Computed values

trigonal intermetallic CoNi3Ag2 (space group P3m1, trigonal) by r²SCAN -> net magnetization 0.64 Bohr magnetons per atom
rhombohedral calcium gadolinium bismuth oxide Ca2GdBiO6 (space group R3, rhombohedral) by r²SCAN -> net magnetization 0.70 Bohr magnetons per atom
cubic intermetallic RuFeCoGa (space group F-43m, cubic) by LDA -> net magnetization 1.06 Bohr magnetons per atom
monoclinic TlRuS2O8 (space group C2/m, monoclinic) by r²SCAN -> net magnetization 0.00 Bohr magnetons per atom
Hg16Be16Te31Se (space group C2) by HSEsol -> net magnetization 0.00 Bohr magnetons per atom
MgNiCo2O6 (space group P-1) by r2SCAN+U -> net magnetization 0.00 Bohr magnetons per atom
hexagonal palladium copper germanide PdCuGe (space group P-62m, hexagonal) by r²SCAN -> net magnetization 0.00 Bohr magnetons per atom
tetragonal tantalum vanadium antimonide TaV2Sb (space group P4_2/mmc, tetragonal) by r²SCAN -> net magnetization 0.00 Bohr magnetons per atom
trigonal silver chromium tin chloride AgCrSnCl6 (space group P312, trigonal) by r2SCAN+U+rVV10 -> net magnetization 0.00 Bohr magnetons per atom
rhombohedral zirconium selenite (space group R-3, rhombohedral) by r2SCAN+rVV10 -> net magnetization 0.00 Bohr magnetons per atom
tetragonal intermetallic MnCo4 (space group I4/m, tetragonal) by HISS (remark: doubtful: it relaxed to a cell whose proportions differ from the given one's by over 8%) -> net magnetization 2.44 Bohr magnetons per atom
β-trilithium phosphate by r²SCAN -> net magnetization 0.00 Bohr magnetons per atom
Ti7Pd (space group I4/mmm) by r²SCAN -> net magnetization 0.00 Bohr magnetons per atom
rhombohedral bismuth zinc zirconium oxide Bi2ZnZrO6 (space group R3, rhombohedral) by r2SCAN+rVV10 -> net magnetization 0.00 Bohr magnetons per atom
Ta7Fe9Sb8 (space group F-43m) by r²SCAN -> net magnetization 0.12 Bohr magnetons per atom
monoclinic manganese phosphide Mn4P3 (space group C2/m, monoclinic) by r²SCAN -> net magnetization 0.00 Bohr magnetons per atom
CsSnIO6 (space group P312) by r2SCANh -> net magnetization 0.00 Bohr magnetons per atom
tetragonal AlRh2Re2Ti2Si2 (space group I4/mmm, tetragonal) by r²SCAN -> net magnetization 0.00 Bohr magnetons per atom
orthorhombic intermetallic Zr2Co2Au (space group Immm, orthorhombic) by LDA -> net magnetization 0.00 Bohr magnetons per atom
cubic calcium copper rhodium oxide CaCu3Rh4O12 (space group Im-3, cubic) by r²SCAN -> net magnetization 0.05 Bohr magnetons per atom
orthorhombic calcium manganate (space group Pnma, orthorhombic) by r²SCAN -> net magnetization 0.00 Bohr magnetons per atom
Th2Hg3Sn3 (space group Pmmm) by r²SCAN -> net magnetization 0.00 Bohr magnetons per atom
FeGe3 (space group P-1) by r²SCAN -> net magnetization 0.00 Bohr magnetons per atom
tetragonal cesium europium magnesium antimonide Cs2EuMgSb2 (space group P-4m2, tetragonal) by r2SCAN+rVV10 -> net magnetization 0.00 Bohr magnetons per atom